AlMnRbTe3 (space group Cmcm); r2SCAN+rVV10; electron density of states mass 0.61 m_e; effective density of conduction states at 300 K 1.2e+19 per cm³; distance to the next conduction band of its spin 0.34 eV; hole mass 0.64 m_e; hole density of states mass 2.1 m_e; effective density of valence states at 300 K 7.8e+19 per cm³
CeNa2Cs2Se4 (space group C2/m); r2SCAN+rVV10; electron density of states mass 33 m_e; effective density of conduction states at 300 K 4.7e+21 per cm³; distance to the next conduction band 0.01 eV; hole mass 2.4 m_e; hole density of states mass 2.5 m_e; effective density of valence states at 300 K 9.9e+19 per cm³